## O5Si2Sr (Cmce)
r²SCAN results
electron Frohlich coupling: 2.33
electron polaron binding: 164 meV
electron polaron mass: 0.70 m_e
mean longitudinal polar phonon: 69 meV

## CaIn2Mg6 (P4/mmm)
r²SCAN results
elastic constant (C11): 43.4 GPa
elastic constant (C12): 40.1 GPa
elastic constant (C13): 31.5 GPa
elastic constant (C33): 65.9 GPa
elastic constant (C44): 27.7 GPa
elastic constant (C66): 27.9 GPa

## Au2InLu2 (P4/mbm), (100) surface, 11.6 Å thick
r²SCAN results
work function: 3.67 eV

## calcium thioaluminate (Cccm), at T = 600 K
r²SCAN results
lattice thermal conductivity within one 100 nm grain (a): 2.8 W/(m K)
lattice thermal conductivity within one 100 nm grain (b): 1.0 W/(m K)
lattice thermal conductivity within one 100 nm grain (c): 0.88 W/(m K)

## Mg2InCr3S8 (R-3m), at 300 K
r²SCAN results
cubic forces at classical thermal displacements percent of harmonic: 17
four phonon percent of heat carrying phonons scattering: 5
tunnelling percent of conductivity: 2

## Ag6Au2In (C2/c)
r²SCAN results
states at the Fermi level per eV per atom of its element (Ag 4d): 0.037
states at the Fermi level per eV per atom of its element (Au 5d): 0.067
states at the Fermi level per eV per atom of its element (In 5s): 0.10
states at the Fermi level per eV per atom of its element (In 5p): 0.49

## Na3Cl (P4/mmm)
r2SCAN+rVV10 results
mean Bader basin volume (Na): 26.9 Å³
mean Bader basin volume (Cl): 35.3 Å³

## Ac3LaRb4S8 (R-3m)
r2SCAN+rVV10 results
field gradient Vzz (La): 5.58 ×10²¹ V/m²
field gradient's asymmetry (La): 0.00
quadrupole coupling size (La): 27.8 MHz
highest NQR line (La): 5.95 MHz
field gradient Vzz (Ac): 15.6 ×10²¹ V/m²
field gradient's asymmetry (Ac): 0.18

## Ge2IrO6 (P-42_1m)
r²SCAN results
energy of formation: -1.51 eV per atom

## half-Heusler CoSnV, at T = 300 K
r²SCAN results
cubic forces at classical thermal displacements percent of harmonic: 14
four phonon percent of heat carrying phonons scattering: 8
tunnelling percent of conductivity: 1

## LuVxMn1−xO3 (x = 0.25) (Pnma), substitutionally disordered alloy
HSE results
theoretical band gap: 1.57 eV

## Y2OS2 (P21/c), F on S's site, site 4e at 0.18 0.63 0.58
HSE results
transition level above valence band (+1/0): 3.48 eV
transition level below conduction band (+1/0): 0.10 eV

## mercury dibromide (P-3m1), two-dimensional structure, thickness of 2 layers
PET-OMat-S+D3(BJ) (machine-learned potential) results
cleavage energy: 0.21 J/m²

## BiFSe2Sr, Ge-for-Bi substitution in a sheet, 1 in every 4 substituted
GGA-PBEsol results
remark: doubtful
net spin moment of the cell: 0.110 μB
largest spin moment on one atom: 0.021 μB

## C2Ge3Sn (P3m1), neutral C-site vacancy (next to 1 Ge and 3 Sn), pure-element reservoirs, 24-atom supercell
r2SCAN+D3(BJ) results
remark: doubtful: it includes the strain energy of another functional's geometry
defect formation energy: -0.36 eV

## BiCa2O6Sc (P2_1/c)
r²SCAN results
static permittivity: 22.0

## InRh5S8 (F-43m)
r²SCAN results
sunlight absorbed by an opaque piece: 57 %
daylight through a 10 nm film: 32 %
mean interband ε2 from 800 to 2500 nm: 11

## B2 PdAl (Pm-3m), (111) surface, ending in half a plane of Pd over Al
r²SCAN results
tensile surface stress averaged over directions: 2.4 N/m

## CaF6Ge (Fm-3m)
PET-MAD-S 1.6+D3(BJ) (machine-learned potential) results
lowest optical phonon at the zone centre (negative if imaginary): -46.08 cm⁻¹

## As5Nb4Rh5 (I-4), Se-for-As substitution (8-fold site), 1 in every 15 substituted
HSE results
theoretical widest gap near the Fermi level: 1.431 eV
theoretical gap between filled and empty levels: 0.000 eV

## Ga2S3SeZn (P1), hole transport
r2SCAN + spin-orbit coupling results
highest power factor over relaxation time (with a coefficient of at least 100 microvolt per K, 300 K): 13 ×10¹⁰ W/(m K² s)

## GaGe11Mn12Y2 (P6mm)
r²SCAN results
mean Bader charge (Y): 1.63 e
mean Bader charge (Mn): 0.25 e
mean Bader charge (Ga): -0.11 e
mean Bader charge (Ge): -0.56 e

## Cl4I2Tl2Zr (C2/m)
r2SCAN+rVV10 results
energy of formation: -1.52 eV per atom

## CaFe5O7 (Cmcm)
r2SCAN+U results
shear modulus: 63.6 GPa
Young's modulus: 168 GPa
Poisson ratio: 0.32
density: 5.13 g/cm³
hydrostatic bulk modulus: 156 GPa
universal anisotropy index: 0.16